At the r2SCAN+U level, MgMn$_{6}$O$_{12}$ in Cc shows a hole mass (along b) of 5.0 m_e and a hole mass (at 2° from [10−1]) of 12 m_e.

At the r2SCAN+rVV10 level, amorphous Hf$_{22.1}$Al$_{13.5}$O$_{64.4}$ (remark: a learned potential made the glass; this method failed its lab check; its conductivities tend to be low) shows a Allen-Feldman thermal conductivity (600 K) of 1.07 W/(m K).

At the r²SCAN level, Ca$_{10}$(O$_{2}$)(PO$_{4}$)$_{6}$ in P$\bar{3}$ shows an electron mass (in the ab plane) of 7.7 m_e and an electron mass (along c) of 0.79 m_e.

At the r²SCAN level, Co$_{3}$Ga in Fm$\bar{3}$m shows a volume of 11 Å³/atom.

According to SevenNet-0 (machine-learned potential), Sr$_{2}$Bi$_{2}$Se$_{7}$ in Imma has a shear modulus (Hill average) of 9.22 GPa, a Young's modulus (Hill average) of 25.50 GPa, a Poisson's ratio (Hill average) of 0.383, a longitudinal speed of sound in a polycrystal of 2.984 km/s, a transverse speed of sound in a polycrystal of 1.298 km/s and an elastic Debye temperature of 138.0 K.

According to r²SCAN, CePtSn in Pnma has an electrons per atom (filled shells, Sn 5s) of 1.3, a band centre from the Fermi level (filled shells, Sn 5s) of -7.64 eV, an electrons per atom (filled shells, Sn 5p) of 2.8 and a band centre from the Fermi level (filled shells, Sn 5p) of -2.69 eV.

At the GGA-PBEsol level, AlBP2 in P3m1 (at 3 GPa) (remark: without LO-TO splitting) shows a top optical phonon of 710 cm-1.

According to r2SCAN and r2SCAN+rVV10, dicesium trisulfide in Cmc2$_{1}$ (remark: signs depend on the cell's orientation) has a Pockels coefficient (r33) of -9.00 pm/V, a Pockels coefficient (r51) of -5.46 pm/V, a Pockels coefficient (r13) of -4.01 pm/V, a Pockels coefficient (r42) of -2.12 pm/V and a Pockels coefficient (r23) of -1.39 pm/V.

According to r²SCAN, Ti$_{7}$Al$_{6}$ in R$\bar{3}$m has a resistivity times mean free path along worst axis of 45.9 ×10⁻¹⁶ Ω m² and a spin polarisation of current of -8 %.

According to r2SCAN+rVV10, La$_{4}$SnTe$_{2}$Se in P2/m has an absorption of a small sphere in water (400 to 700 nm) of 17 μm²/μm³ and an absorption of a small sphere in water (700 to 1350 nm) of 13 μm²/μm³.

At the PBE0 level, magnesium cyanamide in R$\bar{3}$m (biaxially strained by -1% in the (11$\bar{2}$0) plane) shows a theoretical band gap of 5.8 eV.

In experiments on InNbO4 (P2/c), the bulk modulus is 179 GPa (wolframite). According to r2SCAN+rVV10, monoclinic indium niobate has a bulk modulus of 185 GPa.

At the r²SCAN level, ordered MgSe$_{0.5}$S$_{0.5}$ in I$\bar{4}$2d shows an elastic constant (C11) of 69.0 GPa, an elastic constant (C12) of 47.6 GPa, an elastic constant (C13) of 47.7 GPa, an elastic constant (C33) of 68.7 GPa, an elastic constant (C44) of 29.0 GPa and an elastic constant (C66) of 28.7 GPa.

According to r²SCAN, KLaZnS$_{3}$ in Pnma has an energy above hull of 16 meV/atom, a cohesive energy of 4.30 eV/atom and a density of 3.86 g/cm³.

At the r²SCAN level, Be15RuO16 in Cm shows a shear modulus of 137 GPa and a Young's modulus of 338 GPa.

At the r2SCAN + spin-orbit coupling level, RuP$_{3}$ in P$\bar{1}$ shows a valence spin splitting of 0.00 meV, a valence spin splitting coefficient α of 0.00 eV Å, a conduction spin splitting of 0.00 meV and a conduction spin splitting coefficient α of 0.00 eV Å.

According to r²SCAN, O3-NaVO$_{2}$ has a theoretical band gap of 0.5 eV.

According to vdW-DF3-opt1, a (111) film of K2TcCl6 (about 11 Å thick) has a density of states within about 0.2 eV of the Fermi level of 1.298 states/eV per atom.

According to r²SCAN, Sc$_{2}$GaAlC in P4/mmm has a bulk modulus of 116 GPa.

At the HSE06+BSE level, calcium hexafluorosilicate in R$\bar{3}$ (uniaxial strain ε = +2% along [0001]) shows a binding energy of the lowest direct exciton of 2.205 eV, an energy of the lowest bright exciton of 8.188 eV, a reflectance at 589 nm of 2.921 %, a refractive index at 589 nm of 1.412, a refractive index at 193 nm of 1.580 and an extinction coefficient at 193 nm of 0.000.

According to HSE, Zn$_{4}$H$_{2}$SCl$_{4}$ in I$\bar{4}$ has an energy of formation of -0.8 eV/atom.

At the HSE level, the Nb$_{2}$P$_{4}$O$_{15}$(001) surface in P2$_{1}$ (O-terminated, with O, O, O and Nb beneath, from the bulk band edges) shows a surface electron affinity of 4.3 eV.

According to GGA-PBEsol, CuAl$_{3}$As$_{2}$S$_{2}$ in P$\bar{4}$m2 has an elastic constant C13 of 63.01 GPa, an elastic constant C33 of 109.3 GPa, an elastic constant C44 of 46.27 GPa, a Poisson's ratio (Hill average) of 0.303, a longitudinal speed of sound in a polycrystal of 5.937 km/s and a transverse speed of sound in a polycrystal of 3.158 km/s.

At the r²SCAN level, CaMg$_{4}$ in I4/m shows a reflectance (450 nm) of 79 %, a reflectance (550 nm) of 82 %, a reflectance (633 nm) of 84 % and a reflectance (650 nm) of 84 %.

At the r2SCAN+U level, BiCu$_{3}$O$_{4}$ in Pm$\bar{3}$n shows a permittivity at 633 nm (ε1) of 6.6 and a permittivity at 633 nm (ε2) of 0.27.

At the r²SCAN level, Ca$_{2}$LaZn$_{2}$In$_{2}$ in R$\bar{3}$m shows a theoretical band gap of 0.0 eV.

According to r²SCAN, Ca5Ga2N4 in Cmce has a rms displacement at 298 K (N, a) of 0.087 Å, a rms displacement at 298 K (N, b) of 0.078 Å and a rms displacement at 298 K (N, c) of 0.081 Å.

According to MS1, BeHF in I212121 (-1% biaxial strain in the (100) plane) has an energy relative to the unstrained cell of 0.865 meV/atom and a mean in-plane stress, positive in tension of -0.691 GPa.

According to r²SCAN, WNiRh$_{2}$ in Pmmn has an electrons per atom (filled shells, W 5d) of 4.8, a band centre from the Fermi level (filled shells, W 5d) of -3.43 eV, an electrons per atom (filled shells, Ni 3d) of 8.8, a band centre from the Fermi level (filled shells, Ni 3d) of -2.02 eV, an electrons per atom (filled shells, Rh 4d) of 8.2 and a band centre from the Fermi level (filled shells, Rh 4d) of -3.35 eV.

At the r2SCAN with HSE06 band edges level, O$_{\mathrm{i}}$ in larnite (dicalcium silicate) (remark: further charges may be stable) shows a transition level above valence band (0/-1) of 2.85 eV, a transition level below conduction band (0/-1) of 3.79 eV, a transition level above valence band (-1/-2) of 3.06 eV and a transition level below conduction band (-1/-2) of 3.58 eV.

At the r²SCAN level, Y$_{3}$Pt$_{2}$Si$_{2}$ in Cmcm shows an interband ε2 (0.5 eV) of 32, an interband ε2 (0.75 eV) of 24, an interband ε2 (1 eV) of 23, an interband ε2 (1.25 eV) of 23, an interband ε2 (1.5 eV) of 21 and an interband ε2 (2 eV) of 19.

When RbF (Fm-3m) is measured, the bulk modulus is 26.2 GPa (rocksalt, 293 K). At the RPA level, rock-salt rubidium fluoride (r2SCAN-optimized structure) shows a bulk modulus of 30 GPa.